First-principles data

Task: estimate the DFT (PBEsol) result for TaNb4Ru5 [P2/m].
Answer: unit cell volume 154.5 Å³ and number of formula units Z 1

Q: What does PBEsol+D3(BJ)-ATM give for CuPd$_{2}$Sn [Fm$\bar{3}$m]?
A: The unit cell volume is 235.2 Å³ and the number of formula units Z is 4.